Crystal  Space group  System  Theory  Remark  Result
Cu5La  F-43m  -  PET-OMat-S (machine-learned potential)  -  bulk modulus B 94 GPa
CaIn7  Fm-3m  -  r²SCAN  -  ρ_ph(300 K) along the best-conducting direction (r2SCAN) 22.40 micro-ohm cm; maximum-to-minimum directional resistivity ratio from the r²SCAN functional 1.00; ρ_ph(77 K) from Ziman's formula with r2SCAN 5.22 micro-ohm cm; r2SCAN relative temperature coefficient of the electron-phonon resistivity, d(ln ρ)/dT, at 300 K 0.338 % per K; electron transport lifetime τ_tr at 300 K (Drude model, r2SCAN) 3.8 fs; unscreened plasma frequency ω_p from the r²SCAN functional 7.62 eV
GeNaP  R3m  -  GGA-PBEsol  without LO-TO splitting  highest-frequency Γ mode without LO–TO splitting 364 cm^-1
Bi6Fe2O18Ti3  Cm  -  HSE06 fit to orders, Monte Carlo  classical, and 532 K with the quantum factor  Néel temperature from HSE06 energy mapping 380 K
BiInO3  R3c  -  r²SCAN  -  spontaneous polarisation 107 μC cm⁻²; upper bound on the polarization switching barrier 115 meV per atom; upper limit on the depth of the polar energy well 115 meV per atom; upper bound on the ideal switching field 17.9 MV/cm; total-energy difference E(nonpolar reference) − E(polar) 115 meV per atom
Al6NbW  C2/m  (010)-oriented surface, 5.8 Å film  GGA-PBEsol  -  electronic density of states near the Fermi level (within about 0.2 eV) 0.356 states/eV per atom
In2WO6  P42/mnm  -  r²SCAN  -  theoretical direct gap E_g^dir 2.04 eV
BaBi2Mg  P4/nmm  -  optPBE-vdW  -  volume per atom 35 Å³/atom